Simulation summary

tetragonal TaNiRhCu [#119] | r²SCAN | intensity reflection coefficient at 450 nm: 55 % | intensity reflection coefficient at 550 nm: 56 % | intensity reflection coefficient at 633 nm: 53 % | intensity reflection coefficient at 650 nm: 52 %
trigonal LaHfNi₂Si₂ [#164] | r²SCAN | intensity reflection coefficient at 450 nm: 44 % | intensity reflection coefficient at 550 nm: 42 % | intensity reflection coefficient at 633 nm: 45 % | intensity reflection coefficient at 650 nm: 45 %
tetragonal Ba₂Au₄GaSn₃ [#115] | r²SCAN | intensity reflection coefficient at 450 nm: 49 % | intensity reflection coefficient at 550 nm: 55 % | intensity reflection coefficient at 633 nm: 57 % | intensity reflection coefficient at 650 nm: 57 %
orthorhombic La₃Cu₂Zn₃ [#63] | r²SCAN | intensity reflection coefficient at 450 nm: 59 % | intensity reflection coefficient at 550 nm: 63 % | intensity reflection coefficient at 633 nm: 63 % | intensity reflection coefficient at 650 nm: 63 %